First-principles data

With r2SCAN, we obtain for InO13Pb4Sb3 (R3m) a computed bandgap energy of 1.76 eV.
Calculations on FLaO (Pnma) with HSE06 yield a computed Eg^dir of 6.56 eV and a computed E_gap with SO coupling of 6.49 eV.
With r2SCAN, we obtain for Au8In2Sb (P-1) an absolute value of the nuclear quadrupole coupling constant of antimony of 139 MHz and a maximum antimony nuclear quadrupole resonance (NQR) frequency of 39.3 MHz.
With r2SCAN shifted to the HSE06 gap+SOC, we obtain for AtNa (Fm-3m) a long-wavelength index of refraction of 2.02, an optical permittivity ε_opt of 4.10, a RI at 589 nm of 2.15, a threshold energy for direct absorption of 1 per micrometer of 2.54 eV, a computed onset–gap separation (E_onset − E_gap) of 0.03 eV and a threshold energy for direct absorption of 10 per micrometer of 3.94 eV.
Calculations on Ca2Pd3Au4 (Fmmm) with r2SCAN yield a density of states at the Fermi level of 0.29 per eV per atom.
With r2SCAN, we obtain for CrNiP2 (Pmc21) a computed bandgap energy of 0.00 eV.
With HSE06, we obtain for the (11-22) surface of CaTiTeO6 (P312) (ending in O over 2 O, from the bulk band edges) a conduction band minimum below the vacuum level of 4.36 eV.
With r2SCAN+rVV10, we obtain for CrS4Te (P2/m) (at 600 K) an a-axis lattice thermal conductivity of a single 100 nm grain of 4.7 W/(m·K), a κL along b in a single 100 nm grain of 7.1 W/(m·K) and a lattice contribution to the thermal conductivity along c within one grain of size 100 nm of 0.61 W/(m·K).
With optB88-vdW, we obtain for the (10-10) Al3RuTa2 surface (P63/mmc) (13.3 Å film) (remark: doubtful: it includes the strain energy of another functional's geometry) a surface formation energy of 1.96 J/m2.
Calculations on Ni3S2Tl2 (R-3m) with r2SCAN yield an EFG Vzz (Ni) of 1.86 ×10²¹ V/m², a Ni-site field-gradient asymmetry parameter of 0.02, an absolute value of the nuclear quadrupole coupling constant of nickel of 7.30 MHz, a maximum nickel nuclear quadrupole resonance (NQR) frequency of 3.65 MHz, an EFG Vzz (S) of -2.63 ×10²¹ V/m² and a S-site field-gradient asymmetry parameter of 0.00.
Calculations on the (0001) surface of Mn3CoGe2 (P-6m2) with r2SCAN (remark: perhaps lowered by a distortion) yield a surface formation energy of 1.25 J/m2.
Calculations on AgN2P (I-42d) with r2SCAN yield a static relative permittivity of 11.2.
Calculations on AlO6Sc3 (Cmc21) with r2SCAN yield a r2SCAN-BTE κl ∥ a at 300 K of 4.64 W/(m·K), a phonon thermal conductivity along b at 300 K from r²SCAN Boltzmann transport calculations of 3.24 W/(m·K), a lattice thermal conductivity κL in the c direction at 300 K from the phonon BTE with the r2SCAN functional of 5.76 W/(m·K), a r2SCAN BTE mean free path Λ50 at 50% thermal conductivity accumulation at 300 K of 17.5 nm, a Tr(κL)/3 of the isotopically pure material at 300 K (BTE, r2SCAN functional) of 4.55 W/(m·K) and a four-phonon contribution to the total scattering rate of heat-carrying phonons at 300 K (BTE, r2SCAN) of 7.4 %.
With r2SCAN+rVV10, we obtain for Cs2NaGdP2 (Ibam) an electron mass parallel to the c-axis of 0.31 mₑ, an electron effective mass along [100] of 0.60 mₑ and an electron effective mass along [010] of 1.1 mₑ.
Calculations on H8I6N2Re (P4/mnc) with r2SCAN+rVV10 yield an occupation n_2p per N atom of 4.2, a mean energy of the filled nitrogen 2p states measured from the valence band edge of -9.34 eV, an occupation n_1s per H atom of 0.5, a mean energy of the filled hydrogen 1s states measured from the valence band edge of -9.33 eV, an occupation n_5d per Re atom of 5.6 and a mean energy of the filled rhenium 5d states measured from the valence band edge of -2.69 eV.
With r2SCAN, we obtain for Al4Ga2PdY (P4/mmm) a bulk modulus of 100 GPa.